When monoclinic magnesium metagermanate in P21/m, monoclinic is calculated with LMBJ (remark: doubtful), the hole mass (harmonic mean over directions) is 4.275 m_e. When triclinic ordered TiGe0.125Si0.875 in P-1, triclinic is calculated with r2SCAN meta-GGA, the bulk modulus is 152 GPa. We ran PET-MAD-S 1.6 (machine-learned potential) on rhombohedral bismuth antimonide in R3m, rhombohedral and found that its shear modulus (Hill average) is 20.13 GPa, its Young's modulus (Hill average) is 49.72 GPa, its elastic constant C11 is 79.00 GPa, its elastic constant C12 is 17.97 GPa, its elastic constant C13 is 19.58 GPa and its elastic constant C33 is 32.81 GPa. We ran GGA-PBEsol on orthorhombic CoCu5 in Cmmm, orthorhombic and found that its density of states within about 0.2 eV of the Fermi level is 0.846 states/eV per atom, its spin polarisation near the Fermi level is -63.33 %, its shear modulus (Hill average) is 63.34 GPa, its Young's modulus (Hill average) is 169.5 GPa, its largest spin moment on one atom is 1.272 μB and its Poisson's ratio (Hill average) is 0.338. When orthorhombic Mg2MnAl3 in Pmna, orthorhombic is calculated with r2SCAN meta-GGA, the largest atomic moment is 3.06 μB, the magnetisation is 0.00 T, the size of the spin polarisation at Fermi level is 0.00 % and the lead of parallel spins over the best other order is -54.3 meV per magnetic atom. We ran BEEF-vdW on orthorhombic LiMnAsO in Pmma, orthorhombic and found that its net moment is 0.00 μB per atom. When hexagonal ordered Mg0.125Cd0.875O(10-10) in P-6m2, hexagonal is calculated with r2SCAN meta-GGA, the surface energy is 0.85 J/m². We ran HSE06 hybrid DFT on monoclinic In3Ga3Sb5As in Pm, monoclinic and found that its mean distance from the Sb site to its 4 nearest neighbours is 2.749 Å.